Compound	Space group	Method	Result
CsRu2AsP	Cmcm	r²SCAN	unit cell volume (Z = 4) 476.8 Å³; volume per atom 23.84 Å³
SnSi2O6	C222	MACE-MPA-0 (machine-learned potential)	unit-cell volume 296.7 Å³; number of atoms in the cell 18
YBiIn2O6	P-3m1	GGA-PBEsol	unit cell volume (10 atoms) 146.0 Å³
NiO	P3m1	BEEF-vdW	volume of the conventional unit cell (Z = 5) 116.0 Å³; volume per atom 11.60 Å³
chalcopyrite CdSnAs2	-	r²SCAN+D4	unit cell volume 448.6 Å³; number of formula units Z 4; volume per atom 28.04 Å³
RuFe2Ni	P4/mmm	PET-OMat-S (machine-learned potential)	unit cell volume (Z = 1) 49.53 Å³
triclinic BiNbO4	-	r²SCAN	unit cell volume 330.2 Å³; number of formula units Z 4
baddeleyite TiO2	-	PET-OMat-S (machine-learned potential)	unit-cell volume 119.7 Å³; number of atoms in the cell 12